Within r²SCAN, Mn3Pd4Ge (manganese palladium germanide) (space group I4/mmm) is found to have a L* of 79, a CIELAB a* of 2, a b* of -1 and a C* of 2.
intermetallic Ca8NiAu2 (space group C2/m) was studied in r²SCAN, where its L* equals 86, its CIELAB a* equals 0.00, its b* equals 4 and its C* equals 4.
Within r²SCAN, NdPd2Ge (neodymium palladium germanide) (space group Pnma) is found to have a L* of 78, a CIELAB a* of -1, a b* of 8 and a C* of 8.
Nb4AuC2Se (space group P-6m2) was studied in r²SCAN, where its L* equals 77, its CIELAB a* equals 2, its b* equals 1 and its C* equals 2.
Within r²SCAN, intermetallic ScNi2Al4 (space group Pnma) is found to have a L* of 74, a CIELAB a* of 1, a b* of -3 and a C* of 3.
Within r2SCAN+rVV10, Y4SbTe2S (space group P2/m) is found to have a L* of 60, a CIELAB a* of 0.00, a b* of 3 and a C* of 3.
Mg2NiSi (magnesium nickel silicide) (space group P6_3/mmc) was studied in r²SCAN, where its L* equals 75, its CIELAB a* equals 0.00, its b* equals 0.00 and its C* equals 0.00.
Within r²SCAN, intermetallic YNi4In8 (space group I4/mmm) is found to have a L* of 79, a CIELAB a* of -2, a b* of 4 and a C* of 4.
Ce2Ir5B2 (space group R-3m) was studied in r²SCAN, where its L* equals 81, its CIELAB a* equals 0.00, its b* equals 2 and its C* equals 2.
Ba2MnReO6 (space group Fm-3m) was studied in r2SCAN+U, where its L* equals 45, its CIELAB a* equals 1, its b* equals -8 and its C* equals 8.
ordered Mg1.5Zn0.5Ga (space group Ibam) was studied in r²SCAN, where its L* equals 89, its CIELAB a* equals -3, its b* equals -3 and its C* equals 4.
Within r²SCAN, intermetallic Mn2CoAu (space group P4/mmm) is found to have a L* of 78, a CIELAB a* of -3, a b* of 3 and a C* of 4.
Within r²SCAN, CaZn3 (space group Cmcm) is found to have a L* of 82, a CIELAB a* of 1, a b* of 1 and a C* of 2.
Within r²SCAN, intermetallic Rh4Zn2InSn (space group P4/mmm) is found to have a L* of 78, a CIELAB a* of -3, a b* of 6 and a C* of 7.
Co4Ni (space group I4/m) was studied in r²SCAN, where its L* equals 82, its CIELAB a* equals 3, its b* equals 2 and its C* equals 4.
Within r²SCAN, intermetallic HfAgAu (space group I4mm) is found to have a L* of 76, a CIELAB a* of -3, a b* of 0.00 and a C* of 3.
ScGaTe2 (scandium gallium telluride) (space group R-3m) was studied in r2SCAN+rVV10, where its L* equals 74, its CIELAB a* equals -1, its b* equals -2 and its C* equals 2.